- tetragonal AgZnSbO4 (space group #82): HISS volume of the conventional unit cell 236.1 Å³, number of formula units Z 2
- CaAl2 (space group I4/mmm): AM05 volume of the conventional unit cell 128.7 Å³, number of formula units Z 2
- cubic BaSrCaFeSe6 (space group #216): r2SCAN volume of the conventional unit cell (40 atoms) 1099 Å³
- tetragonal Ag4Si (space group #87): r2SCAN volume of the conventional unit cell (10 atoms) 167.9 Å³
- rhombohedral SrPuCl6 (space group #148): r2SCAN+U volume of the conventional unit cell (hexagonal axes, Z = 3) 749.3 Å³
- rhombohedral NaAl(CO3)2 (space group #148): r2SCAN+rVV10 volume of the conventional unit cell (hexagonal axes) 285.6 Å³, number of formula units Z 3
- tetragonal Ag2BiO4 (space group #88): PBEsol volume of the conventional unit cell (Z = 4) 367.6 Å³
- orthorhombic Li2Ca3Cl8 (space group #64): r2SCAN+rVV10 volume of the conventional unit cell 1310 Å³, number of atoms in the cell 52
- tetragonal Ba6In2Ga (space group #136): r2SCAN volume of the conventional unit cell (Z = 2) 798.3 Å³, volume per atom 44.35 Å³
- monoclinic Zr4Mo3 (space group #12): r2SCAN volume of the conventional unit cell 270.6 Å³, number of atoms in the cell 14, volume per atom 19.33 Å³
- orthorhombic AgPdNbO4 (space group #44): r2SCAN volume of the conventional unit cell 359.0 Å³, number of formula units Z 4
- tetragonal La3Li3Bi2Sb2 (space group #82): PBEsol volume of the conventional unit cell (40 atoms) 995.9 Å³, volume per atom 24.90 Å³
- MnCo4Sn6 (space group Cm): r2SCAN volume of the conventional unit cell (Z = 2) 400.8 Å³
- cubic Co3NiRu4 (space group #229): HSEsol (remark: doubtful) volume of the conventional unit cell 205.6 Å³, number of atoms in the cell 16
- tetragonal Mn3Os (space group #139): PBE volume of the conventional unit cell (8 atoms) 98.32 Å³, volume per atom 12.29 Å³
- monoclinic Pd6AuZn3 (space group #11): r2SCAN volume of the conventional unit cell (20 atoms) 292.0 Å³, volume per atom 14.60 Å³
- cubic TiVZnGa (space group #216): r2SCAN volume of the conventional unit cell 237.6 Å³, number of atoms in the cell 16, volume per atom 14.85 Å³
- BaRhF8 (space group P-1): r2SCAN volume of the conventional unit cell (Z = 1) 138.1 Å³
- Mn3NiSi (space group P213): r2SCAN volume of the conventional unit cell (Z = 4) 253.2 Å³, volume per atom 12.66 Å³
- orthorhombic MnRuPd2 (space group #47): PBE (remark: not the ground state) volume of the conventional unit cell 58.41 Å³, number of atoms in the cell 4
- trigonal SnSi5C6 (space group #156): PET-OMat-S (machine-learned potential) volume of the conventional unit cell (12 atoms) 136.9 Å³, volume per atom 11.41 Å³
- tetragonal VZn2Al (space group #123): HISS+SOC volume of the conventional unit cell 54.89 Å³, number of atoms in the cell 4
- orthorhombic LiAgMnTe2 (space group #43): r2SCANh volume of the conventional unit cell 1102 Å³, number of formula units Z 8
- monoclinic Ca3Ga2N4 (space group #15): r2SCAN volume of the conventional unit cell (36 atoms) 491.0 Å³